Compound  Symmetry  Theory  Result
TiP$_{2}$S$_{8}$  P-4n2  r2SCAN+rVV10  mean on-site force constant Φ$_{ii}$ of Ti 209 N/m; mean on-site force constant Φ$_{ii}$ of P 368 N/m; mean on-site force constant Φ$_{ii}$ of S 166 N/m
CaMgF$_{4}$  C2/c  r²SCAN  mean on-site force constant Φ$_{ii}$ of Ca 154 N/m; mean on-site force constant Φ$_{ii}$ of Mg 187 N/m; mean on-site force constant Φ$_{ii}$ of F 109 N/m
CrSnO$_{4}$  C2/m  r2SCAN+U  mean on-site force constant Φ$_{ii}$ of Cr 353 N/m; mean on-site force constant Φ$_{ii}$ of Sn 414 N/m; mean on-site force constant Φ$_{ii}$ of O 234 N/m
Ca$_{2}$Bi$_{2}$O$_{2}$S$_{3}$  C2/m  r²SCAN  mean on-site force constant Φ$_{ii}$ of Ca 98 N/m; mean on-site force constant Φ$_{ii}$ of Bi 156 N/m; mean on-site force constant Φ$_{ii}$ of O 141 N/m; mean on-site force constant Φ$_{ii}$ of S 75 N/m
O3-NaRhO2  R-3m  r²SCAN  mean on-site force constant Φ$_{ii}$ of Na 71 N/m; mean on-site force constant Φ$_{ii}$ of Rh 479 N/m; mean on-site force constant Φ$_{ii}$ of O 217 N/m
U3O8  Cmcm  r2SCAN+U  mean on-site force constant Φ$_{ii}$ of U 482 N/m; mean on-site force constant Φ$_{ii}$ of O 150 N/m
Y2VO4(PO4)  I-4m2  r²SCAN  mean on-site force constant Φ$_{ii}$ of Y 228 N/m; mean on-site force constant Φ$_{ii}$ of V 846 N/m; mean on-site force constant Φ$_{ii}$ of P 972 N/m; mean on-site force constant Φ$_{ii}$ of O 291 N/m
RuSbO₄  I4₁md  r²SCAN  mean on-site force constant Φ$_{ii}$ of Ru 483 N/m; mean on-site force constant Φ$_{ii}$ of Sb 485 N/m; mean on-site force constant Φ$_{ii}$ of O 244 N/m
NaI  Fm-3m  r2SCAN+rVV10  mean on-site force constant Φ$_{ii}$ of Na 24 N/m; mean on-site force constant Φ$_{ii}$ of I 34 N/m
NiAu$_{2}$GaO$_{6}$  C2/c  r2SCAN+U  mean on-site force constant Φ$_{ii}$ of Ni 379 N/m; mean on-site force constant Φ$_{ii}$ of Au 458 N/m; mean on-site force constant Φ$_{ii}$ of Ga 198 N/m; mean on-site force constant Φ$_{ii}$ of O 253 N/m
LiFeGe$_{2}$O$_{6}$  C2/c  r2SCAN+U  mean on-site force constant Φ$_{ii}$ of Li 40 N/m; mean on-site force constant Φ$_{ii}$ of Fe 255 N/m; mean on-site force constant Φ$_{ii}$ of Ge 574 N/m; mean on-site force constant Φ$_{ii}$ of O 265 N/m
orthorhombic GeS  Pnma  r2SCAN+rVV10  mean on-site force constant Φ$_{ii}$ of Ge 103 N/m; mean on-site force constant Φ$_{ii}$ of S 111 N/m